{"compound": "LuCs3H6", "space_group": "I4/m", "method": "HSE06", "volume of the unit cell [Å³]": 2410, "number of formula units Z": 10}
{"compound": "In3Mg", "space_group": "Pm-3m", "method": "MACE-MPA-0 (machine-learned potential)", "volume of the unit cell [Å³]": 100.5, "number of formula units Z": 1}
{"compound": "InAlPAs", "space_group": "Pm", "method": "PBE", "volume of the unit cell (8 atoms) [Å³]": 199.3}
{"compound": "SnGeO4", "space_group": "Pmmm", "method": "PBEsol", "volume of the unit cell (12 atoms) [Å³]": 130.7}